Simulation summary

PET-OMAD-S (machine-learned potential) gives AlSb in F-43m a unit-cell volume (8 atoms) of 233.2 Å³.
GGA-PBE gives zinc-blende GaSb in F-43m a unit cell volume (8 atoms) of 240.2 Å³ and a volume per atom of 30.02 Å³.
MACE-MPA-0 (machine-learned potential) gives Ba3In2Sb4 in C2/m a unit cell volume (Z = 2) of 669.1 Å³.
r²SCAN gives HfWO5 in P1 a unit cell volume (7 atoms) of 96.11 Å³ and a volume per atom of 13.73 Å³.
HSE gives Rb3P7 in P4_1 a unit cell volume of 1308 Å³ and a number of formula units Z of 4.
r²SCAN gives Zn7Se6Te in R3m a unit-cell volume (hexagonal axes, 42 atoms) of 988.3 Å³.
r²SCAN predicts that ScIr2Si2 in P4/nmm has a unit cell volume of 158.0 Å³, a number of formula units Z of 2 and a volume per atom of 15.80 Å³.
rigid-ion Morse (force field) gives Ba5SrZrO8 in Immm a cell volume (Z = 2) of 615.3 Å³.
LDA predicts that LuRhH6 in R-3m has a unit cell volume (hexagonal axes) of 176.8 Å³, a number of formula units Z of 3 and a volume per atom of 7.367 Å³.
r2SCAN+rVV10 gives Ga2O2(SeO3) in Pbcm a cell volume (Z = 4) of 442.9 Å³.
HSE gives Li2MgCdAs2 in P-4m2 a cell volume of 120.3 Å³ and a number of formula units Z of 1.
RPBE gives rock-salt LaS in Fm-3m a unit cell volume (Z = 4) of 208.5 Å³.
r2SCAN+rVV10 predicts that HoSbTe3 in R3m has a volume of the unit cell (hexagonal axes) of 495.9 Å³, a number of atoms in the cell of 15 and a volume per atom of 33.06 Å³.
GGA-PBEsol predicts that CsRbLa2O4 in P-6m2 has a volume of the conventional unit cell of 159.0 Å³, a number of atoms in the cell of 8 and a volume per atom of 19.88 Å³.
r2SCAN+rVV10 gives ThGeI6 in P-31c a conventional cell volume of 678.2 Å³ and a number of formula units Z of 2.
GGA-PBEsol gives ScAlN2 in P4/mmm a unit cell volume of 39.79 Å³, a number of formula units Z of 1 and a volume per atom of 9.948 Å³.
r²SCAN gives Ac3Ga5SnO14 in P321 a volume of the conventional unit cell of 321.3 Å³, a number of formula units Z of 1 and a volume per atom of 13.97 Å³.
vdW-DF3-opt1 gives Sc2SbS in R-3m a cell volume V (hexagonal axes) of 247.2 Å³ and a number of atoms in the cell of 12.
r²SCAN gives AcZrTa5W3 in P4/nmm a volume of the unit cell of 397.0 Å³ and a number of formula units Z of 2.
GGA-PBE gives PbZrO3 in I4/m a unit cell volume (Z = 8) of 723.6 Å³ and a volume per atom of 18.09 Å³.
GGA-PBE predicts that Al2TaRu3 in P4/mmm has a cell volume V of 86.63 Å³ and a number of atoms in the cell of 6.
r²SCAN gives CeRu6B3 in P-6 a cell volume V of 130.7 Å³, a number of formula units Z of 1 and a volume per atom of 13.07 Å³.
PET-OMat-S (machine-learned potential) gives CrSbSe in P2_13 a cell volume V of 263.6 Å³ and a number of atoms in the cell of 12.
r²SCAN gives Y2Pd4Sn in R-3m a conventional cell volume (hexagonal axes, Z = 3) of 422.2 Å³.
vdW-DF-cx predicts that Hf2TiSnC4 in P3m1 has a unit-cell volume (Z = 1) of 120.9 Å³ and a volume per atom of 15.12 Å³.
r²SCAN predicts that Ni6Cu5In in P2/m has a cell volume (Z = 1) of 139.0 Å³.
GGA-PBEsol gives TiPdSi2 in Pmc2_1 a cell volume V of 115.7 Å³ and a number of atoms in the cell of 8.
r2SCAN+rVV10 predicts that LiNiBi in P6_3/mmc has a unit cell volume (6 atoms) of 100.8 Å³.
rVV10 predicts that Hf2NbSn in P4/mmm has a unit cell volume (4 atoms) of 85.59 Å³ and a volume per atom of 21.40 Å³.
PET-OMAD-S (machine-learned potential) predicts that K2Si2O5 in I4_1/a has a unit-cell volume of 1183 Å³ and a number of atoms in the cell of 72.
HISS predicts that hexagonal CdS has a unit cell volume (Z = 2) of 100.3 Å³.
r2SCAN+rVV10 gives GeBi2Sb2Te7 in P3m1 a cell volume V (12 atoms) of 392.4 Å³.